Simulation summary

r2SCAN gives tetragonal Zn3Rh4Ge [P4/mmm] a volume per atom of 13 Å³/atom. GW (G0W0 from r²SCAN) gives tetragonal ordered Mg0.5Cd0.5Te [I-42d] a computed minimum direct energy gap of 2.94 eV, a quasiparticle residue at the top of the valence band of 0.78, a Z factor at the conduction band edge of 0.80, a computed E_gap with SO coupling of 2.69 eV and a computed minimum direct band gap with spin-orbit coupling of 2.69 eV. r²SCAN+rVV10 predicts that triclinic Pr5C2Br8 [P-1] has an energy separation ΔE to the next valence band of 0.06 eV. r²SCAN+rVV10 gives AgTeSe [P2/c] a formation enthalpy of 0.0 eV/atom. r2SCAN gives tetragonal AgIr5La8 [I-4] a DOS(EF) (with SOC) of 0.31 per eV per atom. r²SCAN+U predicts that monoclinic FeCuTlF6 [C2] has a 6s-projected electron count per Tl site in the occupied bands of 1.9, a normalized first moment of the occupied Tl 6s projected density of states about the VBM of -1.41 eV, a 6p-projected electron count per Tl site in the occupied bands of 0.3, a normalized first moment of the occupied Tl 6p projected density of states about the VBM of -3.14 eV, a 3d-projected electron count per Cu site in the occupied bands of 9.1 and a normalized first moment of the occupied Cu 3d projected density of states about the VBM of -3.08 eV. r²SCAN + spin-orbit coupling predicts that Ag2BeSnTe4 [I-42m] (remark: The undoped crystal's own electrons and holes change the coefficient by 10 μV/K or more up to 10²⁰ per cm³ at 300 K, up to 10²⁰ at 600 K and up to 10²¹ at 900 K, and the second set's often at heavier doping and lower temperature too. Those values, of which some even have their sign reversed, hang on the overlap, and on giving electrons and holes the same relaxation time. r2SCAN can close a real gap) has a Seebeck coefficient S of the undoped material at 300 K of -3 μV K⁻¹, a Seebeck coefficient S of the undoped material at 600 K of -9 μV K⁻¹ and a Seebeck coefficient S of the undoped material at 900 K of -10 μV K⁻¹. r²SCAN shifted to the HSE06 gap gives monoclinic Ag5GeO4 [P2_1/c] a refractive index in the long-wavelength limit of 2.57, an electronic dielectric constant of 6.61, a refractive index at 589 nm of 3.15, a long-wavelength Δn of 0.106, a birefringence Δn at 589 nm of 0.458 and an E_onset (direct absorption, α = 1/μm) of 2.01 eV. N12 gives stannite ZnCu2GeS4 [I-42m] an E_onset (α = 10 μm⁻¹) of 1.884 eV, a reflectivity R(λ = 589 nm) of 26.32 %, a refractive index at 589 nm of 2.967, an optical extinction coefficient at a wavelength of 589 nm of 0.609, a refractive index at 193 nm of 2.473 and an optical extinction coefficient at a wavelength of 193 nm of 1.649. Experiment gives ZnCu2GeS4 (phase not stated) a refractive index of 2.65 (at 886 nm, at photon energy 1.4 eV). GW (G0W0 from r²SCAN) predicts that AgCuIn2Te4 [I-4] has a quasiparticle residue at the top of the valence band of 0.71 and a Z factor at the conduction band edge of 0.75. r2SCAN predicts that orthorhombic Ni2V4P3 [Amm2] has a formation enthalpy of -0.8 eV/atom. r2SCAN predicts that orthorhombic FeMn [Pmma] has a volume per atom of 13 Å³/atom. SOGGA predicts that the (001) surface of Lu2Te3 [Fddd] (12.6 Å film) (remark: doubtful: it includes the strain energy of another functional's geometry) has a surface energy of 0.4 J/m². r²SCAN+rVV10 gives Na3Bi [P-3c1] an energy above the hull (EAH) of 0.0 meV atom⁻¹, a cohesive energy per atom of 1.98 eV/atom, a theoretical density of 3.82 g/cc and a heat of formation with spin-orbit effects included of -0.485 eV/atom. Experiment gives Na3Bi (P63/mmc) a density of 3.7 g/cm³. Experiment gives Na3Bi (hexagonal, P63/mmc) a formation enthalpy of -0.493 eV/atom (298 K). r²SCAN+rVV10 gives monoclinic C8H8Cl2O6 [P2_1/c] an energy above the hull (EAH) of 159 meV atom⁻¹, a cohesive energy per atom of 4.81 eV/atom and a theoretical density of 1.83 g/cc. r²SCAN+rVV10 gives the (010) face of orthorhombic SnO [Pca2_1] (Sn termination above O, from the bulk band edges) a surface ionisation energy of 5.0 eV. Measurements on SnO (P4/nmm) find a surface ionisation energy of 4.65 eV (film, p-type, measured in air, photoelectron spectroscopy in air).